Simulation summary

VIr3 (Pm-3m), Pt substituting for Ir, 1 in 24; r2SCAN+rVV10; substitution energy 0.12 eV
Ca2Pd4Ge3Si (C222), Hf substituting for Ca, 1 in 6; HSE (remark: doubtful); substitution energy 1.06 eV